Simulation summary

Formula	Symmetry	Theory	Result
intermetallic Ti$_{2}$RhCuAl$_{2}$	P-6m2, No. 187	HSE06	unit cell volume (6 atoms) 87.48 Å³
Hg2SeTe	I212121	MACE-MPA-0 (machine-learned potential)	volume of the conventional unit cell (32 atoms) 1089 Å³
Sr$_{2}$TiGeO$_{6}$	Fm-3m, No. 225	MACE-MPA-0 (machine-learned potential)	conventional cell volume 470.4 Å³; number of formula units Z 4
In$_{2}$PAs	P-4m2, No. 115	PBEsol	unit cell volume (4 atoms) 106.7 Å³
potassium gold antimonide (K$_{3}$Au$_{3}$Sb$_{2}$)	R-3m, No. 166	r2SCAN+rVV10	unit cell volume (hexagonal axes) 706.6 Å³; number of atoms in the cell 24
lead scandium selenide (PbSc$_{2}$Se$_{4}$)	Pnma, No. 62	r2SCAN+rVV10	unit cell volume 683.8 Å³; number of formula units Z 4
intermetallic CoRuNi$_{2}$Cu$_{8}$	I4/mmm, No. 139	PBEsol	unit cell volume (Z = 2) 270.8 Å³; volume per atom 11.28 Å³
yttrium bismuth fluoride (YBiF$_{6}$)	Fm-3m, No. 225	r2SCAN	cell volume 700.8 Å³; number of atoms in the cell 32
MgCdHf$_{2}$Ti$_{2}$O$_{10}$	Cm, No. 8	r2SCAN	cell volume 410.4 Å³; number of formula units Z 2
Hf2Pd	I4/mmm	r2SCAN	volume of the conventional unit cell 115.6 Å³; number of formula units Z 2
TiTa$_{6}$C$_{3}$S$_{6}$	C2/m, No. 12	r2SCAN	conventional cell volume 497.0 Å³; number of atoms in the cell 32; volume per atom 15.53 Å³
zirconium niobium carbide (ZrNb$_{2}$C$_{2}$)	Immm, No. 71	PET-MAD-S 1.6 (machine-learned potential)	unit cell volume (Z = 2) 140.9 Å³
palladium platinum bromide (PdPtBr$_{6}$)	R-3, No. 148	r2SCAN+rVV10+SOC	unit cell volume (hexagonal axes, Z = 3) 596.8 Å³
gold indium iodide (AuInI$_{4}$)	C2/m, No. 12	BLYP+D3	cell volume (12 atoms) 452.5 Å³
titanium tantalum nitride (TiTa$_{63}$N$_{64}$)	Fm-3m, No. 225	r2SCAN	unit cell volume (512 atoms) 5494 Å³; volume per atom 10.73 Å³
Cd$_{3}$ZnS$_{3}$Te	Pm, No. 6	LDA	volume of the conventional unit cell 200.0 Å³; number of atoms in the cell 8
niobium gallium carbide (Nb$_{4}$GaC$_{2}$)	Cmcm, No. 63	r2SCAN	unit-cell volume 390.6 Å³; number of formula units Z 4; volume per atom 13.95 Å³
TaIn	P213	PBEsol	cell volume V 156.5 Å³; number of atoms in the cell 8; volume per atom 19.57 Å³
KC$_{2}$O$_{2}$	C2/m, No. 12	PBEsol	volume of the conventional unit cell 325.0 Å³; number of formula units Z 4; volume per atom 16.25 Å³
Ti9C2O4	P-3c1	r2SCAN	volume of the unit cell (Z = 2) 340.5 Å³; volume per atom 11.35 Å³
rubidium sodium oxide (Rb$_{2}$Na$_{8}$O$_{5}$)	I4/mmm, No. 139	PBE	unit cell volume 488.7 Å³; number of formula units Z 2; volume per atom 16.29 Å³
SrZrO3	Pnma	r2SCAN0	unit-cell volume (20 atoms) 273.8 Å³; volume per atom 13.69 Å³
Nb$_{10}$Ge$_{6}$S	P-31m, No. 162	r2SCAN	volume of the unit cell (17 atoms) 279.6 Å³
Sr2Au4AgSn3	P-4m2	r2SCAN	volume of the unit cell 246.0 Å³; number of atoms in the cell 10
strontium silver telluride (SrAg$_{2}$Te$_{2}$)	P-3m1, No. 164	r2SCAN+rVV10	unit-cell volume (5 atoms) 144.2 Å³
α-Sc	-	AM05	cell volume V 47.86 Å³; number of atoms in the cell 2
VTi$_{3}$C$_{2}$Si$_{2}$	Pmm2, No. 25	r2SCAN	unit cell volume 105.7 Å³; number of atoms in the cell 8
MnWO₄(SeO₃)	P3̄	r2SCAN+U+rVV10	volume of the unit cell 719.4 Å³; number of formula units Z 6; volume per atom 11.99 Å³
calcium copper silicide (CaCuSi$_{3}$)	I4mm, No. 107	PET-MAD-S 1.6 (machine-learned potential)	unit cell volume 167.8 Å³; number of formula units Z 2
strontium iron tantalum oxide (Sr$_{2}$FeTaO$_{6}$)	P2$_{1}$/c, No. 14	r2SCAN+U	unit-cell volume 250.6 Å³; number of atoms in the cell 20
BaSnAs	P4/nmm	r2SCAN	unit cell volume (6 atoms) 206.3 Å³; volume per atom 34.39 Å³
barium antimonide (BaSb$_{2}$)	Pa-3, No. 205	PET-OMat-S (machine-learned potential)	volume of the conventional unit cell 570.7 Å³; number of atoms in the cell 12